{"formula": "trigonal NpInLiCl6", "sg": "P-31c", "xc": "r2SCAN+U", "Li-site Vzz [×10²¹ V/m²]": -0.009, "Li quadrupolar asymmetry parameter ηQ": 0.00, "magnitude of e²qQ/h at the Li site [MHz]": 0.0085, "frequency of the uppermost Li NQR line [MHz]": 0.0043, "In-site Vzz [×10²¹ V/m²]": -1.50, "In quadrupolar asymmetry parameter ηQ": 0.00}
{"formula": "monoclinic InCaGe", "sg": "C2/m", "xc": "r2SCAN", "ε″ (interband, 3 eV)": 21, "ε″ (interband, 5 eV)": 5.5}
{"formula": "cubic PtBaGe", "sg": "P213", "xc": "r2SCAN+SOC", "remark": "The undoped crystal's own electrons and holes change the coefficient by 10 μV/K or more up to 10²¹ per cm³ at 300 K, up to 10²¹ at 600 K and up to 10²¹ at 900 K, and the second set's often at heavier doping and lower temperature too. Those values hang on the overlap, and on giving electrons and holes the same relaxation time. HSE06 gives these bands no gap", "thermopower of the undoped material at room temperature assuming DOS-proportional scattering [uV/K]": -8, "thermopower of the undoped material at 600 K assuming DOS-proportional scattering [uV/K]": -15, "thermopower of the undoped material at 900 K assuming DOS-proportional scattering [uV/K]": -21}
{"formula": "Mg2Cr2O7", "sg": "P-1", "xc": "r2SCAN+U", "45 component of the elastic stiffness tensor in Voigt notation [GPa]": -4.5, "46 component of the elastic stiffness tensor in Voigt notation [GPa]": -5.8, "56 component of the elastic stiffness tensor in Voigt notation [GPa]": 6.8}
{"formula": "orthorhombic In4PtSr", "sg": "Cmcm", "xc": "r2SCAN", "strontium 4d density of states at the Fermi energy per eV per strontium atom": 0.30, "platinum 5d density of states at the Fermi energy per eV per platinum atom": 0.18, "indium 5s density of states at the Fermi energy per eV per indium atom": 0.061, "indium 5p density of states at the Fermi energy per eV per indium atom": 0.28}
{"formula": "K2HfCl4Br2", "sg": "I4/m", "xc": "r2SCAN", "calculated density [g/cm³]": 3.436, "mean distance to the closest neighbouring atom [Å]": 2.674, "lattice parameter along the a axis [Å]": 7.107, "length of lattice vector c [Å]": 10.68, "average distance from the K site to its 12 nearest neighbors [Å]": 3.649}
{"formula": "orthorhombic RhNi4La", "sg": "Cmmm", "case": "(201) facet", "xc": "r2SCAN", "surface energy σ [J m-2]": 1.82}
{"formula": "rhombohedral Rh5Mg", "sg": "R32", "case": "at 6 GPa", "xc": "PET-OMAD-S (machine-learned potential)", "remark": "without LO-TO splitting", "highest phonon wavenumber at q = 0 (without LO–TO splitting) [cm-1]": 352}
{"formula": "La3Ir7Cu2", "sg": "C2/m", "xc": "PBEsol", "D(E) averaged from about 0.4 eV below to about 0.4 eV above EF [states/eV per atom]": 0.708}
{"formula": "orthorhombic Pd4FeNb", "sg": "Cmmm", "xc": "r2SCAN", "magnetization [T]": 0.33, "degree of spin polarisation at the Fermi energy [%]": -40}
{"formula": "tetragonal SnPdRhNi", "sg": "I-4m2", "xc": "r2SCAN", "⟨μ_spin(Ni)⟩ including induced moments [Bohr magnetons]": 0.98}
{"formula": "cubic ZnIrY2", "sg": "Fm-3m", "xc": "r2SCAN", "wavelength of the reflectance dip [nm]": 610, "reflectance at the dip [%]": 29}
{"formula": "RbKCdI4", "sg": "P21/m", "xc": "r2SCAN+rVV10", "energy above the convex hull [meV per atom]": 15, "E_coh [eV/atom]": 2.55, "calculated density [g/cm³]": 4.08, "E_form (SOC) [eV/atom]": -1.262}
{"formula": "chalcopyrite In0.5Ga0.5Sb", "xc": "r2SCAN+rVV10", "11 component of the elastic stiffness tensor in Voigt notation [GPa]": 76.4, "12 component of the elastic stiffness tensor in Voigt notation [GPa]": 37.9, "13 component of the elastic stiffness tensor in Voigt notation [GPa]": 37.9, "33 component of the elastic stiffness tensor in Voigt notation [GPa]": 74.8, "44 component of the elastic stiffness tensor in Voigt notation [GPa]": 36.0, "66 component of the elastic stiffness tensor in Voigt notation [GPa]": 36.1}
{"formula": "orthorhombic gold monobromide (AuBr)", "sg": "Cmme", "xc": "rev-vdW-DF2", "minimum optical phonon frequency ω_min at the Γ point (imaginary modes negative) [cm-1]": 46.99}
{"formula": "Rb4BaI6", "sg": "R-3c", "xc": "r2SCAN+rVV10", "magnetization M [μB/atom]": 0.00}
{"formula": "beta-beryllia", "case": "+1.5% equibiaxial strain in (110)", "xc": "r2SCAN", "low-frequency dielectric constant": 7.0, "measured": "unstrained BeO (P63mc): static permittivity 6.5 (298 K)"}
{"formula": "cubic Al12Si", "sg": "Im-3", "xc": "r2SCAN", "bulk modulus B [GPa]": 80}
{"formula": "tetragonal AuAg3Ca4", "sg": "P4/mmm", "xc": "r2SCAN", "DOS(EF) [per eV per atom]": 0.77}
{"formula": "triclinic V2AlScO6", "sg": "P1", "xc": "r2SCAN+U", "Al–O nearest-neighbor distance [Å]": 1.88, "V–O nearest-neighbor distance [Å]": 1.94, "Sc–O nearest-neighbor distance [Å]": 2.02}
{"formula": "orthorhombic TaAuS3", "sg": "Pnma", "xc": "r2SCAN shifted to the HSE06 gap", "calculated absorption onset energy minus bandgap [eV]": 0.01, "direct optical absorption onset E_onset at 10 μm⁻¹ [eV]": 1.50, "direct absorption coefficient at 589 nm [per μm]": 12, "ideal PCE at 0.5 μm absorber thickness (direct transitions only) [%]": 30.5}
{"formula": "2H-CuAlO2", "sg": "P63/mmc", "xc": "r2SCAN", "energy above the convex hull [meV per atom]": 0.0, "E_coh [eV/atom]": 5.58, "calculated density [g/cm³]": 5.14, "measured": "CuAlO2 (rhombohedral, R-3m): density 5.104 g/cm³ (X-ray)"}
{"formula": "KCm2NbO6", "sg": "C2/m", "xc": "HSE06", "calculated Eg^dir [eV]": 4.21, "calculated Eg (with SOC) [eV]": 3.92}
{"formula": "monoclinic Ti5MgN6", "sg": "C2/m", "xc": "r2SCAN", "DOS(EF) [per eV per atom]": 0.34}